Compound; Space group; Theory; Remark; net magnetic moment μ [μ_B/atom]
Cr3CAs; Cmcm; DFT (r2SCAN); -; 0.6
half-Heusler NdNiBi; -; DFT (r2SCAN); 4f moments left out; 0.0
K2NbO3F; I4mm; DFT-PBEsol; -; 0.0
Nb₄Te₁₇I₄; C2/c; r2SCAN+rVV10; -; 0.0
YbNiO₃ perovskite; P2₁/c; r2SCAN+U; -; 0.0
LiAg₃Te₂; Pc; DFT (r2SCAN); -; 0.0
Y₃Th; Pm-3m; DFT (r2SCAN); the magnetic order is undecided; 0.1
RbNiCrCl₆; R3; r2SCAN+rVV10; -; 0.6